Computed values

With r2SCAN meta-GGA, we obtain for Y5SnGe2 (I4/mcm) a mean Bader effective charge Q_B of Y of 1.42 e, a mean Bader effective charge Q_B of Sn of -2.43 e and a mean Bader effective charge Q_B of Ge of -2.18 e.
Calculations on Mg3TiPd2 (Fd-3m) with r2SCAN meta-GGA yield a mean Bader effective charge Q_B of Mg of 1.42 e, a mean Bader effective charge Q_B of Ti of 1.30 e and a mean Bader effective charge Q_B of Pd of -2.78 e.
With r2SCAN+rVV10, we obtain for La4AlTe3 (P2/c) a mean Bader effective charge Q_B of La of 1.45 e, a mean Bader effective charge Q_B of Al of -1.65 e and a mean Bader effective charge Q_B of Te of -1.38 e.
Calculations on ThCr2Si2-type LaCo2P2 (I4/mmm) with r2SCAN meta-GGA yield a mean Bader effective charge Q_B of La of 1.55 e, a mean Bader effective charge Q_B of Co of 0.09 e and a mean Bader effective charge Q_B of P of -0.86 e.